First-principles data

Calculations on CuNiMn4Se8 (F-43m) with r²SCAN yield an energy above the ground-state hull of 10 meV atom⁻¹, a cohesive energy (E_coh) of 3.63 eV per atom, a density of states at the Fermi level of 0.48 per eV per atom, an unrenormalised electronic heat capacity coefficient of 15.8 mJ/(mol K²) and a mass per unit volume of 5.71 g/cm³. With r²SCAN+rVV10, we obtain for V2SeS3 (Pm) an energy above the ground-state hull of 52 meV atom⁻¹, a cohesive energy (E_coh) of 4.63 eV per atom, a density of states at the Fermi level of 0.24 per eV per atom, an unrenormalised electronic heat capacity coefficient of 3.36 mJ/(mol K²) and a mass per unit volume of 4.19 g/cm³. With r²SCAN, we obtain for Ti₂TaB₆ (No. 191) an energy above the ground-state hull of 0.0 meV atom⁻¹, a cohesive energy (E_coh) of 7.06 eV per atom, a density of states at the Fermi level of 0.22 per eV per atom, an unrenormalised electronic heat capacity coefficient of 4.59 mJ/(mol K²), a mass per unit volume of 7.23 g/cm³ and a formation energy per atom including spin-orbit coupling of -1.005 eV per atom. Calculations on LaY₂Se₄ (No. 63) with r²SCAN+rVV10 yield an energy above the ground-state hull of 1 meV atom⁻¹, a cohesive energy (E_coh) of 5.63 eV per atom, a density of states at the Fermi level of 0.29 per eV per atom, an unrenormalised electronic heat capacity coefficient of 4.76 mJ/(mol K²) and a mass per unit volume of 5.59 g/cm³. With r²SCAN, we obtain for Ni₄Rh₂Pt₃ (No. 12) an energy above the ground-state hull of 35 meV atom⁻¹, a cohesive energy (E_coh) of 5.23 eV per atom, a density of states at the Fermi level of 0.95 per eV per atom, an unrenormalised electronic heat capacity coefficient of 20.16 mJ/(mol K²), a mass per unit volume of 14.43 g/cm³ and a formation energy per atom including spin-orbit coupling of -0.056 eV per atom. Calculations on Sr₂FeRhO₆ (No. 148) with r²SCAN+U yield an energy above the ground-state hull of 0.0 meV atom⁻¹, a density of states at the Fermi level of 0.28 per eV per atom, an unrenormalised electronic heat capacity coefficient of 6.7 mJ/(mol K²) and a mass per unit volume of 5.92 g/cm³. Calculations on Ir2CuGa (Fm-3m) with r²SCAN yield an energy above the ground-state hull of 75 meV atom⁻¹, a cohesive energy (E_coh) of 5.41 eV per atom, a density of states at the Fermi level of 0.90 per eV per atom, an unrenormalised electronic heat capacity coefficient of 8.52 mJ/(mol K²), a mass per unit volume of 16.14 g/cm³ and a formation energy per atom including spin-orbit coupling of -0.146 eV per atom. Calculations on Ba2Zn3Sn (Fmmm) with r²SCAN yield an energy above the ground-state hull of 87 meV atom⁻¹, a cohesive energy (E_coh) of 2.35 eV per atom, a density of states at the Fermi level of 0.43 per eV per atom, an unrenormalised electronic heat capacity coefficient of 6.12 mJ/(mol K²), a mass per unit volume of 5.40 g/cm³ and a formation energy per atom including spin-orbit coupling of -0.395 eV per atom. Calculations on ZrAl₂Si (No. 119) with r²SCAN yield an energy above the ground-state hull of 52 meV atom⁻¹, a cohesive energy (E_coh) of 4.85 eV per atom, a density of states at the Fermi level of 0.21 per eV per atom, an unrenormalised electronic heat capacity coefficient of 2.00 mJ/(mol K²) and a mass per unit volume of 4.38 g/cm³. With r²SCAN, we obtain for CoRh₄ZnGa₂ (No. 123) an energy above the ground-state hull of 18 meV atom⁻¹, a cohesive energy (E_coh) of 4.73 eV per atom, a density of states at the Fermi level of 0.32 per eV per atom, an unrenormalised electronic heat capacity coefficient of 6.00 mJ/(mol K²) and a mass per unit volume of 10.57 g/cm³. With r²SCAN, we obtain for La₈RuSn₂ (No. 12) an energy above the ground-state hull of 58 meV atom⁻¹, a cohesive energy (E_coh) of 4.48 eV per atom, a density of states at the Fermi level of 1.02 per eV per atom, an unrenormalised electronic heat capacity coefficient of 26.3 mJ/(mol K²), a mass per unit volume of 6.96 g/cm³ and a formation energy per atom including spin-orbit coupling of -0.459 eV per atom. Calculations on Heusler LiPd₂Ge (No. 225) with r²SCAN yield an energy above the ground-state hull of 0.0 meV atom⁻¹, a cohesive energy (E_coh) of 4.00 eV per atom, a density of states at the Fermi level of 0.41 per eV per atom, an unrenormalised electronic heat capacity coefficient of 3.84 mJ/(mol K²) and a mass per unit volume of 8.88 g/cm³. Calculations on Co₂Al₂Ge (No. 164) with r²SCAN yield an energy above the ground-state hull of 122 meV atom⁻¹, a cohesive energy (E_coh) of 4.41 eV per atom, a density of states at the Fermi level of 0.59 per eV per atom, an unrenormalised electronic heat capacity coefficient of 6.95 mJ/(mol K²) and a mass per unit volume of 6.14 g/cm³. With r²SCAN, we obtain for Y₂AgO₄ (No. 139) an energy above the ground-state hull of 121 meV atom⁻¹, a cohesive energy (E_coh) of 5.91 eV per atom, a density of states at the Fermi level of 0.07 per eV per atom, an unrenormalised electronic heat capacity coefficient of 1.19 mJ/(mol K²) and a mass per unit volume of 6.25 g/cm³. Calculations on Ca₂Ag₃InAl₄ (No. 115) with r²SCAN yield an energy above the ground-state hull of 81 meV atom⁻¹, a cohesive energy (E_coh) of 3.22 eV per atom, a density of states at the Fermi level of 0.43 per eV per atom, an unrenormalised electronic heat capacity coefficient of 10.1 mJ/(mol K²) and a mass per unit volume of 4.89 g/cm³. With r²SCAN, we obtain for SrAuAl (No. 198) an energy above the ground-state hull of 0.0 meV atom⁻¹, a cohesive energy (E_coh) of 3.62 eV per atom, a density of states at the Fermi level of 0.25 per eV per atom, an unrenormalised electronic heat capacity coefficient of 1.74 mJ/(mol K²), a mass per unit volume of 6.50 g/cm³ and a formation energy per atom including spin-orbit coupling of -0.708 eV per atom. Calculations on YMgIr4 (F-43m) with r²SCAN yield an energy above the ground-state hull of 16 meV atom⁻¹, a cohesive energy (E_coh) of 6.31 eV per atom, a density of states at the Fermi level of 0.88 per eV per atom, an unrenormalised electronic heat capacity coefficient of 12.42 mJ/(mol K²), a mass per unit volume of 14.26 g/cm³ and a formation energy per atom including spin-orbit coupling of -0.600 eV per atom. With r²SCAN, we obtain for Ag₆Zn (No. 166) an energy above the ground-state hull of 39 meV atom⁻¹, a cohesive energy (E_coh) of 2.65 eV per atom, a density of states at the Fermi level of 0.27 per eV per atom, an unrenormalised electronic heat capacity coefficient of 4.48 mJ/(mol K²) and a mass per unit volume of 10 g/cm³. Calculations on RuIr6Zn (P4/mmm) with r²SCAN yield an energy above the ground-state hull of 35 meV atom⁻¹, a cohesive energy (E_coh) of 6.37 eV per atom, a density of states at the Fermi level of 0.73 per eV per atom, an unrenormalised electronic heat capacity coefficient of 13.68 mJ/(mol K²), a mass per unit volume of 19.51 g/cm³ and a formation energy per atom including spin-orbit coupling of -0.057 eV per atom. Calculations on Ba₃FeTc₂O₉ (No. 164) with r²SCAN+U yield an energy above the ground-state hull of 0.0 meV atom⁻¹, a density of states at the Fermi level of 0.35 per eV per atom, an unrenormalised electronic heat capacity coefficient of 12.3 mJ/(mol K²) and a mass per unit volume of 6.88 g/cm³. With r²SCAN, we obtain for YMgNi (No. 12) an energy above the ground-state hull of 15 meV atom⁻¹, a cohesive energy (E_coh) of 3.77 eV per atom, a density of states at the Fermi level of 0.67 per eV per atom, an unrenormalised electronic heat capacity coefficient of 4.77 mJ/(mol K²) and a mass per unit volume of 4.63 g/cm³. With r²SCAN, we obtain for ordered ZrZnIn₀.₅Al₀.₅ (No. 187) an energy above the ground-state hull of 34 meV atom⁻¹, a cohesive energy (E_coh) of 3.81 eV per atom, a density of states at the Fermi level of 0.34 per eV per atom, an unrenormalised electronic heat capacity coefficient of 2.40 mJ/(mol K²) and a mass per unit volume of 6.82 g/cm³. Calculations on Nb2V2Mo3 (C2/m) with r²SCAN yield an energy above the ground-state hull of 54 meV atom⁻¹, a cohesive energy (E_coh) of 5.65 eV per atom, a density of states at the Fermi level of 0.73 per eV per atom, an unrenormalised electronic heat capacity coefficient of 12.11 mJ/(mol K²) and a mass per unit volume of 8.78 g/cm³. With r²SCAN, we obtain for HfTiC (No. 156) an energy above the ground-state hull of 89 meV atom⁻¹, a cohesive energy (E_coh) of 6.90 eV per atom, a density of states at the Fermi level of 0.58 per eV per atom, an unrenormalised electronic heat capacity coefficient of 4.11 mJ/(mol K²), a mass per unit volume of 8.85 g/cm³ and a formation energy per atom including spin-orbit coupling of -0.683 eV per atom.